rVV10 run on AsPTe3 (Cm) finished: cell volume per atom = 29 Å3/atom
r²SCAN run on Sc2SnP (R-3m) finished: shear modulus G = 43.2 GPa, Young's modulus (Y) = 110 GPa, Poisson's ratio (μ) = 0.27, volumetric mass density = 4.58 g/cm3, bulk modulus (K) = 80.3 GPa, A_U = 0.65
r2SCAN+rVV10 with HSE06 band edges run on orthorhombic CaSc2O4(100)/orthorhombic InGaN2(010) [wurtzite (10-10)] heterojunction finished: ΔE_v (film relative to the substrate) = -0.72 eV, ΔE_c (film relative to the substrate) = 2.88 eV
HSE06 run on LuV0.25Fe0.75O3 (Pnma), random alloy finished: theoretical bandgap = 2.3 eV
r2SCAN+rVV10 run on CuP15 (P-1), (001) surface, ending in P over 2 P, from the bulk band edges finished: E_vac − E_CBM = 4.0 eV
r2SCAN+rVV10 shifted to the HSE06 gap run on Na3YPu2Te6 (C2/m) finished: RI (λ = 589 nm, ⊥ ab plane) = 2.59, refractive index along the a axis at 589 nm = 2.92, b-axis refractive index at 589 nm = 3.06
PBEsol run on Ca2ScC3 (Immm) finished: lowest optical-branch frequency at the BZ center (negative for an imaginary mode) = 117.8 cm⁻¹
r²SCAN run on SrPdGa (P-6m2) finished: E_form = -0.7 eV atom⁻¹
r2SCAN+U run on Ba2Cu2Te4O11Br2 (P-1) finished: mean net atomic charge of Ba from Bader analysis = 1.67 e, mean net atomic charge of Cu from Bader analysis = 1.23 e, mean net atomic charge of Te from Bader analysis = 2.32 e, mean net atomic charge of Br from Bader analysis = -0.71 e, mean net atomic charge of O from Bader analysis = -1.24 e
r2SCAN+rVV10 with HSE06 band edges run on cubic NaF(100)/B1 KI(100) heterojunction finished: ΔE_v (film relative to the substrate) = -2.63 eV, ΔE_c (film relative to the substrate) = 1.49 eV
HSE06 run on In5Sn (10-10) surface (R32), 9.9 Å film (remark: doubtful) finished: density of electronic states g(E) within roughly 0.2 eV on either side of the Fermi level = 0.336 states/eV per atom
PBEsol run on Ca4La2AlInO2 (I4/mmm) finished: cell volume per atom = 23 Å3/atom
r²SCAN run on Pt7Al3 (C2/m) finished: ratio of absorption cross-section to particle volume for a small sphere suspended in water at wavelengths of 400 to 700 nm = 14 μm²/μm³, ratio of absorption cross-section to particle volume for a small sphere suspended in water at wavelengths of 700 to 1350 nm = 4.5 μm²/μm³
r²SCAN run on defect chalcopyrite ZnGa2Se4 (I-4) (remark: signs depend on the cell's orientation) finished: Pockels coefficient r41 = -3.33 pm/V, Pockels coefficient r63 = -3.27 pm/V, Pockels coefficient r51 = 0.37 pm/V, Pockels coefficient r13 = 0.33 pm/V
r²SCAN run on Pd6GaAl (Cmmm) finished: L* (CIELAB colour) = 81, redness (a*) = 0.00, CIELAB b* (+ yellow, − blue) = 4, CIE 1976 a,b chroma = 4
r2SCAN + SOC run on anti-K2NiF4-type Sr4Sb2O, holes finished: S (300 K, doping 1e+18 cm⁻³) = 449 μV K⁻¹, S (300 K, doping 1e+19 cm⁻³) = 261 μV K⁻¹, S (300 K, doping 1e+20 cm⁻³) = 110 μV K⁻¹, S (300 K, doping 1e+21 cm⁻³) = 23 μV K⁻¹
r²SCAN run on ZnAlAsSe (R3m) finished: root-mean-square displacement of Zn along one axis at 0 K = 0.048 Å, root-mean-square displacement of Al along one axis at 0 K = 0.052 Å, root-mean-square displacement of As along one axis at 0 K = 0.041 Å, root-mean-square displacement of Se along one axis at 0 K = 0.042 Å
r2SCAN+rVV10 run on NbS3-HP (P21/m) finished: elastic modulus c11 = 59.8 GPa, elastic modulus c12 = 19.8 GPa, elastic modulus c13 = 22.9 GPa, elastic modulus c22 = 200 GPa, elastic modulus c23 = 22.9 GPa, elastic modulus c33 = 82.3 GPa
r2SCAN+rVV10 and r2SCAN run on Sr2BiGaS5 (Cmc21) finished: strongest infrared line wavenumber = 125 cm⁻¹, absolute infrared intensity of the most intense band = 699 km/mol, total infrared intensity = 3936 km/mol, highest polar LO phonon frequency = 393 cm⁻¹
r2SCAN shifted to the HSE06 gap run on C2HN3 (Cmc2_1) finished: direct absorption onset at α = 1 μm⁻¹ = 7.31 eV, theoretical E_onset − E_g = 1.21 eV, direct absorption onset at α = 10 μm⁻¹ = 7.65 eV, α at 589 nm (direct transitions only) = 0.00 per μm, η_max of an ideal 0.5 μm thick solar cell (direct transitions only) = 0.0 %
HSE06 run on CuTa2F12 (P-1) finished: theoretical minimum direct energy gap = 4.98 eV, theoretical band gap including spin-orbit coupling = 4.97 eV
r²SCAN run on NiCr2S4 (C2/m), neutral missing chromium atom (VCr), Cr-rich finished: unrelaxed E_form = 4.78 eV
r²SCAN run on Mg2GaSbO6 (R3) finished: hull distance = 28 meV per atom, cohesive energy = 4.87 eV atom⁻¹, volumetric mass density = 5.38 g/cm3, ΔH_f (incl. SOC) = -2.285 eV atom⁻¹
r²SCAN run on CrMnRu4Ga2 (P4/mmm) finished: electronic DOS at the Fermi energy = 0.74 per eV per atom
r2SCAN + SOC run on In4P6N12S (Cm), conduction electrons (remark: The undoped crystal's own electrons and holes change the coefficient by 10 μV/K or more up to 10¹⁹ per cm³ at 900 K, and the second set's often at heavier doping and lower temperature too. Those values hang on the gap, and on giving electrons and holes the same relaxation time. r2SCAN usually makes a gap too narrow. HSE06 gives these bands a gap of 1.52 eV) finished: maximum PF/τ at 300 K = 6.4 ×10¹⁰ W/(m K² s), maximum PF/τ at 600 K = 14 ×10¹⁰ W/(m K² s), maximum PF/τ at 900 K = 17 ×10¹⁰ W/(m K² s)
r²SCAN run on K3Na2HgF9 (P-3m1) finished: mean net atomic charge of K from Bader analysis = 0.90 e, mean net atomic charge of Na from Bader analysis = 0.89 e, mean net atomic charge of Hg from Bader analysis = 1.77 e, mean net atomic charge of F from Bader analysis = -0.70 e
r2SCAN+rVV10 with HSE06 band edges run on TiO2(100) (P4_2/mnm)/tetragonal ScVO4(110) heterojunction, lattice match 2 finished: ΔE_v (film relative to the substrate) = 0.652 eV, ΔE_c (film relative to the substrate) = -0.113 eV
r²SCAN run on ErIr3B2 (P6/mmm) finished: L* (CIELAB colour) = 80, redness (a*) = -4, CIELAB b* (+ yellow, − blue) = 9, CIE 1976 a,b chroma = 10
r²SCAN run on SrAg2Sn2 (I4/mmm) finished: unscreened Drude plasma frequency ħω_p = 6.53 eV, minimum Drude plasma frequency over polarization directions = 4.84 eV, lowest plasmon frequency = 11.65 eV, LSPR quality factor −ε′/ε″ (λ = 633 nm) = 2.0, solar energy absorption of an opaque layer = 30 %, light transmittance τ_v of a 10 nm layer = 56 %
PBEsol run on PdIn2 (I4/mcm) finished: lowest optical-branch frequency at the BZ center (negative for an imaginary mode) = 77.73 cm⁻¹, basal-plane ρ_e-ph at 300 K = 10.82 μΩ cm, c-axis resistivity due to electron-phonon scattering at 300 K = 16.78 μΩ cm, e-ph coupling constant = 0.493, 300 K electron mean free path = 10.61 nm
r2SCAN+rVV10 shifted to the HSE06 gap run on Na2CdSnSe2S2 (C2) finished: theoretical E_onset − E_g = 0.15 eV, direct absorption onset at α = 10 μm⁻¹ = 3.12 eV, α at 589 nm (direct transitions only) = 0.00 per μm, η_max of an ideal 0.5 μm thick solar cell (direct transitions only) = 11.0 %
HSE06 run on HfPtGa (P-6m2) finished: density of electronic states g(E) within roughly 0.2 eV on either side of the Fermi level = 0.592 states/eV per atom, average Fermi velocity = 4.704 10⁵ m/s